First-principles data

In2Ga3P3Bi2 [R3m, no. 160]; PET-MAD-S 1.6 (machine-learned potential); cell volume (hexagonal axes, 30 atoms) 801.6 Å³
intermetallic LaTa2Ir2 [I4/mmm, no. 139]; PBEsol; cell volume 207.8 Å³; number of atoms in the cell 10
TaVO5 [Pm]; PET-MAD-S 1.6 (machine-learned potential); cell volume 87.62 Å³; number of atoms in the cell 7; volume per atom 12.52 Å³
Pb2CrO4 (lead chromium oxide) [I4/mmm, no. 139]; HISS; cell volume 183.5 Å³; number of formula units Z 2; volume per atom 13.10 Å³